formula & space group & functional & heat of formation [eV atom⁻¹] \\
\hline
Er3LiSiS7 & P63, No. 173 & r2SCAN+rVV10 & -1.93 \\
Be3Pd2Ru & P4/mmm, No. 123 & DFT (r2SCAN) & -0.47 \\